First-principles data

[r2SCAN] tetragonal Pt₂SrSbAs (P4/nmm, No. 129): number of electrons in occupied 4s states per As atom = 1.8, centroid of the occupied As 4s PDOS (EF = 0) = -11.34 eV, number of electrons in occupied 4p states per As atom = 3.7, centroid of the occupied As 4p PDOS (EF = 0) = -3.96 eV
[r2SCAN] cubic Ru₂VZr (Fm3̄m, No. 225): number of electrons in occupied 4d states per Zr atom = 3.0, centroid of the occupied Zr 4d PDOS (EF = 0) = -3.24 eV, number of electrons in occupied 3d states per V atom = 3.7, centroid of the occupied V 3d PDOS (EF = 0) = -2.30 eV, number of electrons in occupied 4d states per Ru atom = 7.4, centroid of the occupied Ru 4d PDOS (EF = 0) = -2.97 eV
[r2SCAN] monoclinic Pb₂Zn₃P₂O₁₄Te₂ (P2₁/c, No. 14): number of electrons in occupied 3p states per P atom = 1.0, occupied P 3p band centre relative to the VBM = -5.29 eV, number of electrons in occupied 5s states per Te atom = 1.4, occupied Te 5s band centre relative to the VBM = -8.23 eV, number of electrons in occupied 5p states per Te atom = 1.9, occupied Te 5p band centre relative to the VBM = -4.29 eV
[r2SCAN] BaPd4In6 (I-42m): number of electrons in occupied 5p states per In atom = 2.0, centroid of the occupied In 5p PDOS (EF = 0) = -2.68 eV
[r²SCAN+rVV10] monoclinic SnHfNa₂Te₄ (P2/m, No. 10): number of electrons in occupied 5p states per Te atom = 4.7, centroid of the occupied Te 5p PDOS (EF = 0) = -2.96 eV
[r2SCAN] rhombohedral Ba₃BiB₃O₉ (R3̄, No. 148): number of electrons in occupied 2p states per B atom = 1.1, occupied B 2p band centre relative to the VBM = -4.48 eV, number of electrons in occupied 2p states per O atom = 5.1, occupied O 2p band centre relative to the VBM = -2.90 eV
[r²SCAN+rVV10] monoclinic ScLa₂Tl₃Se₆ (C2/m, No. 12): number of electrons in occupied 6s states per Tl atom = 1.9, occupied Tl 6s band centre relative to the VBM = -4.80 eV, number of electrons in occupied 6p states per Tl atom = 0.9, number of electrons in occupied 5d states per La atom = 1.8, number of electrons in occupied 4f states per La atom = 0.2, occupied La 4f band centre relative to the VBM = -1.71 eV
[r²SCAN+rVV10] monoclinic Na₂K₃RbBr₆ (C2/m, No. 12): number of electrons in occupied 4p states per Rb atom = 6.0, occupied Rb 4p band centre relative to the VBM = -8.61 eV, number of electrons in occupied 3p states per K atom = 6.0, occupied K 3p band centre relative to the VBM = -11.54 eV, number of electrons in occupied 4p states per Br atom = 5.8, occupied Br 4p band centre relative to the VBM = -0.60 eV
[r2SCAN] Bi6NbO12 (R-3): number of electrons in occupied 6s states per Bi atom = 1.7, centroid of the occupied Bi 6s PDOS (EF = 0) = -7.97 eV, number of electrons in occupied 6p states per Bi atom = 1.3, centroid of the occupied Bi 6p PDOS (EF = 0) = -3.57 eV, number of electrons in occupied 4d states per Nb atom = 2.5, centroid of the occupied Nb 4d PDOS (EF = 0) = -3.69 eV
[r2SCAN] parahopeite (Zn₃(PO₄)₂·4H₂O): number of electrons in occupied 2p states per O atom = 5.1, occupied O 2p band centre relative to the VBM = -3.21 eV
[r²SCAN+U] monoclinic Fe₂CuBa₃O₉ (C2/m, No. 12): number of electrons in occupied 5p states per Ba atom = 5.9, centroid of the occupied Ba 5p PDOS (EF = 0) = -9.81 eV, number of electrons in occupied 3d states per Cu atom = 9.1, centroid of the occupied Cu 3d PDOS (EF = 0) = -3.95 eV, number of electrons in occupied 3d states per Fe atom = 5.7, centroid of the occupied Fe 3d PDOS (EF = 0) = -5.44 eV
[r2SCAN] Ca2Pt7GaP3 (I-4m2): number of electrons in occupied 3p states per P atom = 3.9, centroid of the occupied P 3p PDOS (EF = 0) = -5.02 eV
[r²SCAN+U] tetragonal MnNaK₂F₆ (I4/mmm, No. 139): number of electrons in occupied 3p states per K atom = 6.0, occupied K 3p band centre relative to the VBM = -12.02 eV, number of electrons in occupied 3d states per Mn atom = 4.8, occupied Mn 3d band centre relative to the VBM = -3.92 eV, number of electrons in occupied 2p states per F atom = 5.7, occupied F 2p band centre relative to the VBM = -3.72 eV
[r²SCAN+rVV10] rhombohedral Pb₂LiNaBr₆ (R3, No. 146): number of electrons in occupied 6s states per Pb atom = 2.0, occupied Pb 6s band centre relative to the VBM = -6.48 eV, number of electrons in occupied 6p states per Pb atom = 1.4, number of electrons in occupied 4p states per Br atom = 5.5, occupied Br 4p band centre relative to the VBM = -1.66 eV
[r2SCAN] monoclinic Sc₆Ge₂PTe₃ (C2/m, No. 12): number of electrons in occupied 3d states per Sc atom = 1.8, centroid of the occupied Sc 3d PDOS (EF = 0) = -2.61 eV, number of electrons in occupied 4s states per Ge atom = 1.5, centroid of the occupied Ge 4s PDOS (EF = 0) = -8.55 eV, number of electrons in occupied 4p states per Ge atom = 3.5, centroid of the occupied Ge 4p PDOS (EF = 0) = -2.05 eV
[r²SCAN+rVV10] orthorhombic AlScSr₂Se₅ (Cmc2₁, No. 36): number of electrons in occupied 3d states per Sc atom = 1.6, number of electrons in occupied 3p states per Al atom = 1.7, number of electrons in occupied 4p states per Se atom = 5.0, occupied Se 4p band centre relative to the VBM = -1.89 eV